Crystal	Space group	Method	Result
CdF5Ni	C2/c	r2SCAN+U	unit cell volume 358.7 Å³; number of atoms in the cell 28
MnO4Te	P21/c	r2SCAN+U	unit cell volume 142.3 Å³; number of atoms in the cell 12
AuBaCaSb	F-43m	SevenNet-l3i5 (machine-learned potential)	unit cell volume 505.6 Å³; number of formula units Z 4
CuNO3	R-3c	MS0	unit cell volume (hexagonal axes, Z = 6) 300.3 Å³; volume per atom 10.01 Å³